r2SCAN + SOC run on LiDyGe (space group P6̄2m, hexagonal) (remark: The undoped crystal's own electrons and holes change the coefficient by 10 μV/K or more up to 10²⁰ per cm³ at 300 K, up to 10²⁰ at 600 K and up to 10²¹ at 900 K, and the second set's often at heavier doping and lower temperature too. Those values, of which some even have their sign reversed, hang on the overlap, and on giving electrons and holes the same relaxation time. r2SCAN can close a real gap. In the DFT code and without spin-orbit coupling, HSE06 gives these bands no gap) finished: undoped Seebeck coefficient at 300 K in the density-of-states scattering model = -69 μV/K, undoped Seebeck coefficient at 600 K in the density-of-states scattering model = -62 μV/K, undoped Seebeck coefficient at 900 K in the density-of-states scattering model = -54 μV/K
r2SCAN + SOC run on MgHg₂S₃ (space group Imm2, orthorhombic) (remark: The undoped crystal's own electrons and holes change the coefficient by 10 μV/K or more up to 10¹⁸ per cm³ at 900 K, and the second set's often at heavier doping and lower temperature too. Those values hang on the gap, and on giving electrons and holes the same relaxation time. r2SCAN usually makes a gap too narrow. HSE06 gives these bands a gap of 1.53 eV) finished: undoped Seebeck coefficient at 600 K in the density-of-states scattering model = -789 μV/K, undoped Seebeck coefficient at 900 K in the density-of-states scattering model = -518 μV/K
r2SCAN + SOC run on SrTiN₂ (space group P4/nmm, tetragonal) (remark: The undoped crystal's own electrons and holes change the coefficient by 10 μV/K or more up to 10¹⁸ per cm³ at 900 K, and the second set's often at heavier doping and lower temperature too. Those values hang on the gap, and on giving electrons and holes the same relaxation time. r2SCAN usually makes a gap too narrow. HSE06 gives these bands a gap of 1.94 eV) finished: undoped Seebeck coefficient at 600 K in the density-of-states scattering model = -889 μV/K, undoped Seebeck coefficient at 900 K in the density-of-states scattering model = -641 μV/K
r2SCAN + SOC run on GeSi₃ (space group P4̄m2, tetragonal) (remark: The undoped crystal's own electrons and holes change the coefficient by 10 μV/K or more up to 10¹⁸ per cm³ at 600 K and up to 10¹⁹ at 900 K, and the second set's often at heavier doping and lower temperature too. Those values hang on the gap, and on giving electrons and holes the same relaxation time. r2SCAN usually makes a gap too narrow. HSE06 gives these bands a gap of 0.89 eV) finished: undoped Seebeck coefficient at 300 K in the density-of-states scattering model = -272 μV/K, undoped Seebeck coefficient at 600 K in the density-of-states scattering model = -148 μV/K, undoped Seebeck coefficient at 900 K in the density-of-states scattering model = -67 μV/K
HSE06 + SOC run on Zr₂TeS₃ (space group C2/m, monoclinic) finished: undoped Seebeck coefficient at 300 K in the density-of-states scattering model = 635 μV/K, undoped Seebeck coefficient at 600 K in the density-of-states scattering model = 361 μV/K, undoped Seebeck coefficient at 900 K in the density-of-states scattering model = 266 μV/K
HSE06 + SOC run on TeSe₂ (space group P3̄m1, trigonal) finished: undoped Seebeck coefficient at 300 K in the density-of-states scattering model = -254 μV/K, undoped Seebeck coefficient at 600 K in the density-of-states scattering model = -125 μV/K, undoped Seebeck coefficient at 900 K in the density-of-states scattering model = -86 μV/K
r2SCAN + SOC run on In₇RhGeO₈ (space group F4̄3m, cubic) (remark: The undoped crystal's own electrons and holes change the coefficient by 10 μV/K or more up to 10¹⁹ per cm³ at 900 K, and the second set's often at heavier doping and lower temperature too. Those values hang on the gap, and on giving electrons and holes the same relaxation time. r2SCAN usually makes a gap too narrow. HSE06 gives these bands a gap of 1.66 eV; The holes are so heavy that they may hop rather than move in bands, which the calculation assumes) finished: undoped Seebeck coefficient at 900 K in the density-of-states scattering model = -489 μV/K
r2SCAN + SOC run on Nb2NiRuSn2 (space group I-42d) (remark: The undoped crystal's own electrons and holes change the coefficient by 10 μV/K or more up to 10¹⁹ per cm³ at 600 K and up to 10²⁰ at 900 K, and the second set's often at heavier doping and lower temperature too. Those values, of which some even have their sign reversed, hang on the gap, and on giving electrons and holes the same relaxation time. HSE06 gives these bands a gap of 0.58 eV) finished: undoped Seebeck coefficient at 300 K in the density-of-states scattering model = 454 μV/K, undoped Seebeck coefficient at 600 K in the density-of-states scattering model = 204 μV/K, undoped Seebeck coefficient at 900 K in the density-of-states scattering model = 63 μV/K
r2SCAN + SOC run on AgI (space group F-43m) finished: undoped Seebeck coefficient at 900 K in the density-of-states scattering model = -889 μV/K
HSE06 + SOC run on BaTiSe3 (space group P63/mmc) finished: undoped Seebeck coefficient at 300 K in the density-of-states scattering model = -4 μV/K, undoped Seebeck coefficient at 600 K in the density-of-states scattering model = -24 μV/K, undoped Seebeck coefficient at 900 K in the density-of-states scattering model = -46 μV/K
HSE06 + SOC run on Bi2Cu2O2TeS (space group P4mm) finished: undoped Seebeck coefficient at 300 K in the density-of-states scattering model = -414 μV/K, undoped Seebeck coefficient at 600 K in the density-of-states scattering model = -226 μV/K, undoped Seebeck coefficient at 900 K in the density-of-states scattering model = -170 μV/K
r2SCAN + SOC run on NbCoSn (space group F-43m) (remark: The undoped crystal's own electrons and holes change the coefficient by 10 μV/K or more up to 10¹⁹ per cm³ at 900 K, and the second set's often at heavier doping and lower temperature too. Those values hang on the gap, and on giving electrons and holes the same relaxation time. HSE06 gives these bands a gap of 1.41 eV) finished: undoped Seebeck coefficient at 600 K in the density-of-states scattering model = -433 μV/K, undoped Seebeck coefficient at 900 K in the density-of-states scattering model = -339 μV/K
r2SCAN + SOC run on AgCdInS₃ (space group Cm, monoclinic) (remark: The undoped crystal's own electrons and holes change the coefficient by 10 μV/K or more up to 10¹⁸ per cm³ at 600 K and up to 10¹⁹ at 900 K, and the second set's often at heavier doping and lower temperature too. Those values, of which some even have their sign reversed, hang on the gap, and on giving electrons and holes the same relaxation time. r2SCAN usually makes a gap too narrow. HSE06 gives these bands a gap of 1.25 eV) finished: undoped Seebeck coefficient at 600 K in the density-of-states scattering model = -472 μV/K, undoped Seebeck coefficient at 900 K in the density-of-states scattering model = -311 μV/K
r2SCAN + SOC run on Cu₂CdGeSe₂S₂ (space group C2, monoclinic) (remark: The undoped crystal's own electrons and holes change the coefficient by 10 μV/K or more up to 10¹⁸ per cm³ at 600 K and up to 10¹⁹ at 900 K, and the second set's often at heavier doping and lower temperature too. Those values, of which some even have their sign reversed, hang on the gap, and on giving electrons and holes the same relaxation time. r2SCAN usually makes a gap too narrow. HSE06 gives these bands a gap of 1.18 eV) finished: undoped Seebeck coefficient at 300 K in the density-of-states scattering model = -701 μV/K, undoped Seebeck coefficient at 600 K in the density-of-states scattering model = -326 μV/K, undoped Seebeck coefficient at 900 K in the density-of-states scattering model = -204 μV/K
HSE06 + SOC run on SrYCuTe₃ (space group Cmcm, orthorhombic) finished: undoped Seebeck coefficient at 600 K in the density-of-states scattering model = 103 μV/K
HSE06 + SOC run on NbRhSi (space group Pnma, orthorhombic) finished: undoped Seebeck coefficient at 300 K in the density-of-states scattering model = -2 μV/K, undoped Seebeck coefficient at 600 K in the density-of-states scattering model = -12 μV/K, undoped Seebeck coefficient at 900 K in the density-of-states scattering model = -15 μV/K
r2SCAN + SOC run on BaS2 (space group C2/c) finished: undoped Seebeck coefficient at 900 K in the density-of-states scattering model = -1066 μV/K
HSE06 + SOC run on gamma-GaSe finished: undoped Seebeck coefficient at 900 K in the density-of-states scattering model = 190 μV/K
r2SCAN + SOC run on K2NaInAs2 (space group Ibam) (remark: The undoped crystal's own electrons and holes change the coefficient by 10 μV/K or more up to 10¹⁸ per cm³ at 900 K, and the second set's often at heavier doping and lower temperature too. Those values hang on the gap, and on giving electrons and holes the same relaxation time. r2SCAN usually makes a gap too narrow. HSE06 gives these bands a gap of 1.37 eV) finished: undoped Seebeck coefficient at 900 K in the density-of-states scattering model = -630 μV/K
r2SCAN + SOC run on Sr₃LaP₃ (space group P2₁3, cubic) finished: undoped Seebeck coefficient at 900 K in the density-of-states scattering model = 747 μV/K
HSE06 + SOC run on SrCdBi₂ (space group I4/mmm, tetragonal) finished: undoped Seebeck coefficient at 300 K in the density-of-states scattering model = -114 μV/K, undoped Seebeck coefficient at 600 K in the density-of-states scattering model = -108 μV/K, undoped Seebeck coefficient at 900 K in the density-of-states scattering model = -108 μV/K
r2SCAN + SOC run on Pb₃SnTe₄ (space group P4/mmm, tetragonal) (remark: The undoped crystal's own electrons and holes change the coefficient by 10 μV/K or more up to 10¹⁹ per cm³ at 300 K, up to 10¹⁹ at 600 K and up to 10²⁰ at 900 K, and the second set's often at heavier doping and lower temperature too. Those values, of which some even have their sign reversed, hang on the gap, and on giving electrons and holes the same relaxation time. r2SCAN usually makes a gap too narrow. HSE06 gives these bands a gap of 0.06 eV) finished: undoped Seebeck coefficient at 600 K in the density-of-states scattering model = -65 μV/K, undoped Seebeck coefficient at 900 K in the density-of-states scattering model = -56 μV/K
HSE06 + SOC run on AgCd₂GaSe₄ (space group I4̄2m, tetragonal) finished: undoped Seebeck coefficient at 900 K in the density-of-states scattering model = -768 μV/K
r2SCAN + SOC run on PbSe (space group Cmcm) (remark: The undoped crystal's own electrons and holes change the coefficient by 10 μV/K or more up to 10¹⁹ per cm³ at 900 K, and the second set's often at heavier doping and lower temperature too. Those values hang on the gap, and on giving electrons and holes the same relaxation time. r2SCAN usually makes a gap too narrow. HSE06 gives these bands a gap of 0.88 eV) finished: undoped Seebeck coefficient at 600 K in the density-of-states scattering model = -99 μV/K, undoped Seebeck coefficient at 900 K in the density-of-states scattering model = -68 μV/K